Task: estimate the r2SCAN+D3(BJ) result for trigonal AlGaInP₃ (P3m1, #156) (uniaxially strained by +2.4% along [0001]).
Answer: hole effective mass mh* harmonically averaged over directions 0.277 m0, E_strain 5.719 meV atom⁻¹ and uniaxial normal stress (compression negative) 3.571 GPa

Q: What does the study of a defect (r2SCAN, against HSE06's band edges, with one trapped carrier's self-interaction removed) give for Si incorporated on the vanadium sublattice (Si_V) in orthorhombic rhodium vanadate (Cmcm, #63)?
A: The peak position of the acceptor luminescence band is 1.49 eV and the classical carrier capture barrier ΔEb is 3.39 eV.

Task: estimate the G0W0 with spin-orbit coupling result for Na3AuS2 (R-3c).
Answer: theoretical Eg 4.31 eV

Task: estimate the r2SCAN+rVV10 result for tetragonal BeAg₂GeTe₄ (I-4, #82).
Answer: volumetric mass density 5.94 g/cm³, signed distance to the hull of all other phases (positive above) 1 meV atom⁻¹ and cohesion energy 3.20 eV/atom